Calculated properties

- orthorhombic germanium monoselenide (space group Pmmn, #59): DFT (r2SCAN) field gradient Vzz (Ge) 4.26 ×10²¹ V/m², field gradient's asymmetry (Ge) 0.63, quadrupole coupling size (Ge) 20.2 MHz, highest NQR line (Ge) 3.26 MHz, field gradient Vzz (Se) 3.77 ×10²¹ V/m², field gradient's asymmetry (Se) 0.62